First-principles data

Cs$_2$HAsO$_4$·2H$_2$O (P2$_1$/c) | r2SCAN (remark: without LO-TO splitting) | highest phonon wavenumber at q = 0 (without LO–TO splitting): 3423 cm-1